Computed values

Crystal & Space group & System & Method & Remark & Result \\
\hline
tetragonal BaZnGa6 & #123 & - & DFT-r2SCAN & - & superconducting pairing gap 0.091 meV; superconducting London penetration depth 45 nm; coherence length in the superconducting state 1500 nm; electronic specific heat coefficient γ including electron-phonon enhancement 6.7 mJ/(K² mol of formula units); density of states at the Fermi level for both spins 0.24 per eV per atom; plasma frequency 5.3 eV \\
Ca0.35Ba0.65MoO4 & #88 & random substitutional alloy & DFT-HSE06 & - & theoretical E_gap 5.30 eV \\
cubic Gd3Sc5O12 & #230 & - & DFT-HSE06 & - & theoretical E_gap 5.54 eV \\
MgCd4Te5 & I-4m2 & Mg vacancy & r2SCAN+rVV10 with HSE06 band edges & further charges may be stable & emission bandwidth at 300 K for electron capture by a center of charge -1 0.33 eV \\
monoclinic cadmium arsenate & #14 & interstitial O (O_i) & DFT-HSE06 & - & (+2/+1) charge transition level above the VBM 0.52 eV; (+2/+1) charge transition level below the CBM 2.99 eV; (+1/0) charge transition level above the VBM 1.06 eV; (+1/0) charge transition level below the CBM 2.44 eV; (0/-2) charge transition level above the VBM 2.44 eV; (0/-2) charge transition level below the CBM 1.07 eV \\
I41md NbAs(001) on P4/mmm BaNb7O9(001) & - & - & r2SCAN+rVV10 & - & closest atomic contact across the interface 2.19 angstrom; contact potential difference Φ(NbAs) − Φ(BaNb7O9) 1.36 eV \\
YBiTe3 & R-3m & - & DFT-HSE06 & - & theoretical minimum direct band gap 1.42 eV \\
triclinic W3Te4S2 & #1 & - & rVV10 & - & bulk modulus B 42 GPa \\
tetragonal YCuCoGe2 & #119 & - & DFT-r2SCAN & doubtful: it includes the strain energy of another functional's geometry & ΔE_f -0.54 eV atom⁻¹ \\
monoclinic Sc3Be2Si4 & #12 & - & DFT-r2SCAN & - & magnetization M 0.00 μB per atom \\
orthorhombic NaUO2(CO3) & #31 & - & r2SCAN+U shifted to the HSE06 gap & - & static refractive index n(0) 1.68; high-frequency relative permittivity 2.82; n at 589 nm 1.70; long-wavelength Δn 0.131; Δn at 589 nm 0.134; V-number 54 \\
monoclinic Rb2Na2IrO4 & #14 & - & r2SCAN and HSE06 & - & largest ω_LO among the polar modes 710 cm-1 \\
Ba2Ca2BiSbO & I4mm & - & r2SCAN+rVV10 & - & root-mean-square displacement of barium along the c axis at 298 K 0.113 angstrom; √⟨u_⊥c²⟩ of Ba at 298 K 0.098 angstrom; root-mean-square displacement of calcium along the c axis at 298 K 0.100 angstrom; √⟨u_⊥c²⟩ of Ca at 298 K 0.100 angstrom; root-mean-square displacement of bismuth along the c axis at 298 K 0.097 angstrom; √⟨u_⊥c²⟩ of Bi at 298 K 0.093 angstrom \\
tetragonal CsAgBr2 & #129 & - & DFT-r2SCAN & - & m_e* 0.30 m₀ \\
Na3Mg2NpS6 & C2/m & - & DFT-r2SCAN & - & absolute value of the spin moment μ_S at the Np site (SOC included) 2.16 μB \\
Hf2FeIr2CuGa2 & P-4m2 & - & DFT-r2SCAN & - & Fe–Ga nearest-neighbor distance 2.68 angstrom; Ir–Ga nearest-neighbor distance 2.68 angstrom; Hf–Fe nearest-neighbor distance 2.69 angstrom; Hf–Ir nearest-neighbor distance 2.69 angstrom; Hf–Cu nearest-neighbor distance 2.71 angstrom \\
rhombohedral Sr4CoO6 & #167 & - & DFT-HSE06 & - & theoretical E_gap 2.75 eV \\
Ag4Zn5Al & P4/mmm & - & MACE-MPA-0 (machine-learned potential) & - & c44 25.06 GPa; Poisson's ratio (Voigt–Reuss–Hill average) 0.371; longitudinal wave velocity of the polycrystalline aggregate 3.594 km s⁻¹; transverse sound velocity v_t of the polycrystalline aggregate 1.630 km s⁻¹; θ_D^el 216.9 K \\
monoclinic CoGeOS & #11 & - & DFT-HSE06 & - & theoretical E_gap 0.94 eV \\
monoclinic magnesium tetrachloroaluminate & #15 & n-type carriers & r2SCAN+SOC & - & S at carrier concentration 1e+18 cm⁻³ and T = 600 K -488 μV/K; S at carrier concentration 1e+19 cm⁻³ and T = 600 K -292 μV/K; S at carrier concentration 1e+20 cm⁻³ and T = 600 K -121 μV/K \\
cubic calcium fluoride & #225 & complex formed by substitutional O on the F site and substitutional La on the Ca site (O_F–La_Ca) & PBE0 & - & (+1/0) charge transition level above the VBM 3.41 eV \\
monoclinic AlBN2 & #8 & - & HSE06+BSE & - & lowest direct exciton binding energy 0.588 eV; BSE refractive index at 589 nm 2.297 \\
La2Pd3Si2 & C2/m & - & DFT-r2SCAN & - & modulus of rigidity (G) 35.3 GPa; tensile modulus 94.5 GPa; Poisson ratio (ν) 0.34; density 7.69 g/cm^3; bulk modulus 95.9 GPa; elastic anisotropy (universal index) 0.78 \\
a-As26Se74 & - & - & a learned potential & - & density 4.210 g/cm^3; total atomic number density 32.540 atoms/nm³; average CN 2.262 \\
monoclinic CeSbBr6 & #12 & - & r2SCAN+rVV10 shifted to the HSE06 gap & - & refractive index at 589 nm for light polarized along b 1.99; real part of the refractive index at 589 nm with the electric field 52° off the a axis 2.07; n (λ = 589 nm, E at 35° to c) 2.10 \\
tetragonal BeZnGe2As4 & #82 & substitutional Al on the Be site (Al_Be), at the chemical potential limit most favorable to the defect & r2SCAN with HSE06 band edges & - & defect formation energy at mid-gap 0.48 eV \\
orthorhombic lithium manganate(V) & #31 & - & r2SCAN+U & - & stiffness coefficient c44 34.5 GPa; stiffness coefficient c55 40.2 GPa; stiffness coefficient c66 34.4 GPa \\
trigonal Y3BiS2 & #164 & - & DFT-r2SCAN & - & ΔE_f -1.82 eV atom⁻¹ \\
orthorhombic SrCa3Ge2 (110) & #26 & 12.8 Å slab & WC & - & surface IP 1.51 eV \\
tetragonal Hf2WRu5B2 & #127 & - & DFT-r2SCAN & - & Ru–B nearest-neighbor distance 2.22 angstrom; W–Ru nearest-neighbor distance 2.63 angstrom; Hf–B nearest-neighbor distance 2.70 angstrom \\
orthorhombic YAu & #62 & - & DFT-r2SCAN & - & CIE 1976 lightness 77; color coordinate a* 0.00; colour coordinate b* 8; chroma in the CIE L*a*b* colour space 8 \\
cubic CsNi2F6 (110) & #227 & terminated by CsNiF2 over 2 F & DFT-r2SCAN & - & work function 4.95 eV \\